Calculated properties

With DFT (PBEsol), we obtain for Sc4Se3STe2 (C2) (+2% biaxial strain in the (010) plane) an average volume per atom of 26.0 Å³/atom.